DFT results

- trigonal ordered In0.5Ga0.5N (space group #156): LDA cell volume V 52.67 Å³, number of atoms in the cell 4
- LaYTi2O6 (space group P4/mmm): PET-OMat-S (machine-learned potential) cell volume V 121.1 Å³, number of formula units Z 1, volume per atom 12.11 Å³